Simulation summary

* TiSi3O8 (C222): PBE cell volume 229.2 Å³, number of formula units Z 2, volume per atom 9.549 Å³
* LaIrGe3 (I4mm): r2SCAN volume of the unit cell 199.8 Å³, number of formula units Z 2
* Fe2InS2 (I4/mmm): PET-OMat-S (machine-learned potential) cell volume V 179.3 Å³, number of formula units Z 2
* Hf2VSSe5 (P3m1): rVV10 unit cell volume 213.4 Å³, number of formula units Z 1
* YNi2B2C (I4/mmm): rVV10 conventional cell volume 132.7 Å³, number of atoms in the cell 12
* Cu2SiO4 (I-42d): PBEsol volume of the conventional unit cell (Z = 4) 311.7 Å³
* CsIn2CrF6 (Pnnm): r2SCAN+U volume of the conventional unit cell 398.0 Å³, number of atoms in the cell 20
* HfZr2Au (P4_2/mmc): r2SCAN unit cell volume (Z = 2) 165.1 Å³
* Hf2Zr3Sn3 (P6_3/mcm): r2SCAN conventional cell volume 357.9 Å³, number of atoms in the cell 16, volume per atom 22.37 Å³
* YNiH3 (Cmcm): r2SCAN cell volume 186.0 Å³, number of formula units Z 4
* SrMg3Zn2 (P6/mmm): r2SCAN unit cell volume (6 atoms) 142.2 Å³
* Li2NiAs (P4/nmm): r2SCAN volume of the conventional unit cell (8 atoms) 100.1 Å³
* Mg6La4CuAg (Fmm2): r2SCAN conventional cell volume (48 atoms) 1278 Å³
* rhombohedral potassium niobate (R3m): PET-OMAD-S (machine-learned potential) volume of the unit cell (hexagonal axes) 193.0 Å³, number of formula units Z 3
* ordered Na0.5Li0.5GaTe2 (I-4): r2SCAN+rVV10 unit cell volume 507.0 Å³, number of atoms in the cell 16, volume per atom 31.69 Å³
* HfNbVN3 (Cm): PET-OMAD-S (machine-learned potential) volume of the unit cell (Z = 2) 123.5 Å³
* antiperovskite MgCNi3: PBE volume of the unit cell 55.79 Å³, number of atoms in the cell 5
* SnMoS4 (Pmmn): LDA volume of the unit cell (Z = 2) 233.1 Å³, volume per atom 19.43 Å³
* Na2Rh(OH)6 (P-1): r2SCAN+rVV10 volume of the unit cell (Z = 1) 127.9 Å³
* Hf2RuPdP2 (Ama2): r2SCAN unit cell volume (Z = 8) 843.9 Å³, volume per atom 17.58 Å³
* Ca3SiO (Pnma): r2SCAN cell volume (Z = 4) 415.2 Å³, volume per atom 20.76 Å³
* boron tribromide (P6_3/m): BLYP (remark: doubtful: it relaxed to a cell whose proportions differ from the given one's by over 8%) conventional cell volume (Z = 2) 321.4 Å³
* WMoN2 (Pmma): PET-OMat-S (machine-learned potential) volume of the unit cell 80.98 Å³, number of formula units Z 2, volume per atom 10.12 Å³
* Ti2InN (R3m): r2SCAN volume of the conventional unit cell (hexagonal axes, Z = 3) 171.8 Å³